| compound | space group | functional | result |
|---|---|---|---|
| Cs12Hg12InSb11Se36 | Cm | HSEsol | volume of the conventional unit cell (Z = 2) 4563 Å³ |
| Ge2Si | P2_1 | MACE-MPA-0 (machine-learned potential) | conventional cell volume 248.3 Å³; number of atoms in the cell 12 |
| BaTi2O5 | C2/m | PET-OMat-S (machine-learned potential) | volume of the conventional unit cell 631.3 Å³; number of atoms in the cell 48 |
| H2PbAlO2F3 | P-1 | SevenNet-l3i5 (machine-learned potential) | unit cell volume 206.7 Å³; number of formula units Z 2; volume per atom 11.48 Å³ |
| BiNiTe | P213 | r2SCAN+rVV10 | cell volume V 266.3 Å³; number of formula units Z 4 |
| Y2NiZnSi2 | Pmm2 | r2SCAN+rVV10 | unit cell volume 112.7 Å³; number of atoms in the cell 6 |
| Zn2P | P-3m1 | r²SCAN | cell volume V 110.2 Å³; number of formula units Z 2; volume per atom 18.37 Å³ |
| Mg2GeTe4 | I-42m | MACE-MPA-0 (machine-learned potential) | cell volume 502.9 Å³; number of formula units Z 2 |
| Co2PdNi9 | P4/mmm | GGA-PBEsol | conventional cell volume 129.4 Å³; number of formula units Z 1; volume per atom 10.79 Å³ |
| Al4V2O9 | P-3c1 | r2SCAN+U | unit cell volume (Z = 2) 272.4 Å³ |
| Cd(HF2)2 | Fddd | r2SCAN+rVV10 | unit cell volume 562.2 Å³; number of atoms in the cell 56 |
| LaIn2 | P6/mmm | r²SCAN | unit cell volume 84.90 Å³; number of formula units Z 1 |
| Hg5ZnS5Se | P2 | GGA-PBEsol | unit cell volume (12 atoms) 298.4 Å³ |
| CrFeB8 | P2/m | GGA-PBEsol | cell volume 71.48 Å³; number of atoms in the cell 10 |
| AuNiIn | F-43m | PET-OMat-S (machine-learned potential) | unit cell volume 237.9 Å³; number of formula units Z 4 |
| ErPt3 | Pm-3m | rev-vdW-DF2 | unit cell volume (4 atoms) 67.56 Å³ |
| KNa5O3 | P-3m1 | r²SCAN | conventional cell volume (Z = 2) 274.9 Å³ |
| Nb4CoP | P4/mcc | optB88-vdW | unit cell volume (12 atoms) 190.5 Å³ |
| InGa5BAs7 | R3m | HISS | unit cell volume (hexagonal axes, Z = 3) 919.5 Å³ |
| Mn2Fe5O12 | R3 | r2SCAN+U | unit-cell volume (hexagonal axes, 57 atoms) 563.2 Å³; volume per atom 9.880 Å³ |
| GdPrIr2Si2 | P2_1/c | PBE+U | cell volume 482.9 Å³; number of formula units Z 4 |
| cubic Laves phase GdIr2 | - | r2SCAN+rVV10 | unit cell volume 428.2 Å³; number of formula units Z 8; volume per atom 17.84 Å³ |
| MgPbSe2 | C2/m | LDA | cell volume V 388.5 Å³; number of atoms in the cell 16; volume per atom 24.28 Å³ |
| GaAlN2 | Pm | GGA-PBE | unit cell volume 179.6 Å³; number of formula units Z 4 |
| Ta4NbBi | Amm2 | r²SCAN | conventional cell volume 227.3 Å³; number of formula units Z 2 |
| Pb5C4Ge | P3m1 | rVV10 | cell volume 223.0 Å³; number of formula units Z 1 |
| Sr3Ag2Sn4 | C2/m | r²SCAN | cell volume V (Z = 2) 548.1 Å³ |
| TaIr2Cu | I4/mmm | BLYP | conventional cell volume 124.2 Å³; number of atoms in the cell 8; volume per atom 15.53 Å³ |
| ordered LiIn0.5Al0.5Te0.5Se1.5 | Pc | r2SCAN+rVV10 | unit cell volume 415.5 Å³; number of atoms in the cell 16; volume per atom 25.97 Å³ |
| Ta3MoO6 | R3 | r²SCAN | cell volume (hexagonal axes) 338.0 Å³; number of atoms in the cell 30; volume per atom 11.27 Å³ |
| CsRbPdIBr5 | Imm2 | PET-OMat-S (machine-learned potential) | cell volume V (18 atoms) 661.7 Å³; volume per atom 36.76 Å³ |
| ICl | Cmcm | HSE06+D3 | unit-cell volume (8 atoms) 310.1 Å³ |